compound & space group & functional & theoretical onset above band gap [eV] & onset of direct absorption at 10 per μm [eV] & direct absorption at 589 nm [per μm] & efficiency of an ideal solar cell 0.5 μm thick by direct absorption [%] \\
\hline
cesium rubidium silver phosphide CsRb$_{3}$Ag$_{2}$P$_{2}$ & Pm & r2SCAN+rVV10 shifted to the HSE06 gap & 0.38 & 2.42 & 1.8 & 20.2 \\
Y-Ta-Pd-Sn compound YTaPd$_{2}$Sn$_{2}$ & Pmn2$_{1}$ & r2SCAN shifted to the HSE06 gap & 0.58 & 1.40 & 51 & 10.6 \\
C$_{16}$H$_{17}$N$_{3}$O$_{4}$ & P$\bar{1}$ & r2SCAN+rVV10 shifted to the HSE06 gap & 0.00 & 2.60 & 0.00 & 10.5 \\
Pb2NpS4 & Pbam & r2SCAN+rVV10 shifted to the HSE06 gap & 0.32 & 3.17 & 3.0 & 21.5 \\